DFT results

tetragonal KMgBi in P4/nmm, at 8 GPa by DFT-r2SCAN (remark: without LO-TO splitting) => maximum zone-center phonon frequency (no LO-TO splitting) 299 cm-1
tetragonal VPt7 in I4/mmm by DFT-PBEsol (remark: without LO-TO splitting) => maximum zone-center phonon frequency (no LO-TO splitting) 216 cm-1
monoclinic Pb3Zn4Se7 in Cm by PET-OMAD-S (machine-learned potential) (remark: without LO-TO splitting) => maximum zone-center phonon frequency (no LO-TO splitting) 228 cm-1
orthorhombic GaAl2P3 in Imm2, at 8 GPa by DFT-PBEsol (remark: without LO-TO splitting) => maximum zone-center phonon frequency (no LO-TO splitting) 489 cm-1